Computed values

| formula | method | total magnetic moment per formula unit [μB] |
|---|---|---|
| D022 Ni3V | r2SCAN+rVV10 | 0.00 |